1. zinc-blende CdSe (No. 216): GW (G₀W₀@r2SCAN) computed band gap 1.7 eV [experiment: band gap = 1.7 eV (zincblende, 300 K)]
2. Ba₂NiGa (No. 160): r2SCAN+rVV10 resistivity times mean free path along worst axis 70.5 ×10⁻¹⁶ Ω m²
3. Mo5As2P3 (P-6m2), on the lattice of Ta5As2P3: r2SCAN+SOC density of states within about 0.2 eV of the Fermi level 0.487 states/eV per atom
4. Cs2LiNpBr6 (Fm-3m): r2SCAN+U sizes of spin moments (with spin-orbit coupling, Np) 3.64 μB, net spin moment (with spin-orbit coupling) 3.88 μB per formula unit
5. Zr₂SnPtS₈ (No. 156): r2SCAN+rVV10 computed band gap 0.8 eV
6. WAlCN (No. 186): HSE06 hybrid DFT computed least direct gap 1.89 eV
7. SrPbGeSe4 (Ama2): HSE06 hybrid DFT computed smallest direct gap 2.350 eV, median energy of the optical transitions 5.223 eV
8. Zn₃SiSe₂F₆ (No. 164): r2SCAN+D3(BJ) hole mass (harmonic mean over directions) 1.637 m_e
9. KInSbH (R3m), (11-20) surface, 11.3 Å film: HSE06 hybrid DFT computed smallest direct gap 1.890 eV
10. PdCuAu4 (C2/m): r2SCAN meta-GGA (remark: elastically unstable) elastic constant (C46) 23.9 GPa
11. DyAuGe (P63mc): r2SCAN meta-GGA nearest neighbours (Au–Ge) 2.62 Å, nearest neighbours (Dy–Ge) 2.97 Å
12. Sc₆RhAl₅ (No. 65): r2SCAN meta-GGA interband ε2 (0.5 eV) 40, interband ε2 (0.75 eV) 40, interband ε2 (1 eV) 36, interband ε2 (1.25 eV) 34, interband ε2 (1.5 eV) 32, interband ε2 (2 eV) 23
13. CrNi9Si2 (P4/mmm): r2SCAN meta-GGA elastic constant (C11) 313 GPa, elastic constant (C12) 185 GPa, elastic constant (C13) 180 GPa, elastic constant (C33) 313 GPa, elastic constant (C44) 146 GPa, elastic constant (C66) 145 GPa
14. KSmS₂ (No. 166), temperature: 600 K: r2SCAN+rVV10 frequency below which heat is carried (50%) 65 cm-1, frequency below which heat is carried (90%) 125 cm-1
15. FeNiF₆ (No. 148): DFT-LDA (remark: doubtful: the cells may be in different spin or electronic states, so their differences needn't come from the stated change) magnetic moment 0.7 μB/atom
16. TiFeRuSn (F-43m): r2SCAN meta-GGA electron effective mass 4.40 m_e
17. BiTeI (No. 156): HSE06 with spin–orbit coupling undoped carriers of each sign (300 K) 2e+15 per cm³, undoped carriers of each sign (600 K) 3.5e+17 per cm³, undoped carriers of each sign (900 K) 2.9e+18 per cm³
18. CaY₃ (No. 123): WC volume 33 Å³/atom
19. pyrochlore Sm₂Hf₂O₇: r2SCAN meta-GGA density 8.63 g/cm³, energy above competing phases -37 meV/atom
20. V₆SnPb (No. 200), in the unit cell of V₆AlSn: r2SCAN meta-GGA mean distance to the nearest neighbour 2.475 Å, mean distance from the Pb site to its 12 nearest neighbours 2.725 Å
21. Ca5Pd2Ge (I4/mcm): r2SCAN meta-GGA bulk modulus 41 GPa
22. NaMnFeS₃ (No. 11): r2SCAN meta-GGA quadrupole coupling size (Mn) 9.68 MHz, highest NQR line (Mn) 2.76 MHz, field gradient Vzz (Fe) 5.16 ×10²¹ V/m², field gradient's asymmetry (Fe) 0.36
23. rock-salt CoN: MACE-MPA-0 (machine-learned potential) formation energy 0.4 eV/atom
24. ordered ZnSe₀.₅S₀.₅ (No. 160), neutral S vacancy (V(S)), under sulfur-rich conditions: r2SCAN meta-GGA unrelaxed formation energy 4.61 eV, change of net moment 0.0 μB
25. ZnMnN (R3m): HSE06 hybrid DFT computed band gap 0.0 eV
26. Y2Cr2O7 (C2/m): r2SCAN+U hole mass (at 10° from the normal to the bc plane) 10 m_e, hole mass (along b) 12 m_e, hole mass (at 10° from c) 29 m_e
27. La₅Ag₄Cd (No. 123), (001) biaxial strain, ε = -1%: DFT (PBEsol) density of states within about 0.2 eV of the Fermi level 1.107 states/eV per atom, mean in-plane stress, positive in tension -0.295 GPa
28. MoCr₄Ga (No. 216): r2SCAN meta-GGA formation energy 0.2 eV/atom
29. InAs (No. 205): GFN1-xTB (tight binding) lowest optical phonon at the zone centre (negative if imaginary) -26.44 cm⁻¹
30. Ta₂NbAu₂ (No. 139): r2SCAN meta-GGA nearest neighbours (Ta–Au) 2.83 Å, nearest neighbours (Ta–Nb) 2.85 Å
31. Y₂Cu₂Bi (No. 127): r2SCAN meta-GGA colour CIELAB (L*) 77, colour CIELAB (a*) 2, colour CIELAB (b*) 1, colour CIELAB (C*) 2
32. Hf₃CoNi₂Al₃ (No. 189): r2SCAN meta-GGA field gradient Vzz (Al) 0.36 ×10²¹ V/m², field gradient's asymmetry (Al) 0.12, quadrupole coupling size (Al) 1.28 MHz, highest NQR line (Al) 0.383 MHz